DFT results

compound & space group & functional & remark & total magnetic moment per formula unit [μ_B] \\
\hline
Se1 V1 & Fm-3m & PBEsol & not the ground state & 2.72 \\
C49 TiGe2 & - & r²SCAN & - & 0.00 \\
Fe7 In1 N2 & P4/mmm & PBEsol & another spin order may be lower & 12.31 \\
Co1 Fe1 & I41/amd & r²SCAN & another spin order may be lower & 4.44 \\
Mn1 Pd1 & Pm-3m & PBEsol & not the ground state & 4.37 \\
Br1 S1 Sb1 & Pnma & r²SCAN+rVV10 & - & 0.00 \\
C1 Cr2 Ge2 La1 & P4/mmm & r²SCAN & doubtful; another spin order may be lower & 3.15 \\
P2 S1 Sc3 & Immm & PBEsol & - & 0.00 \\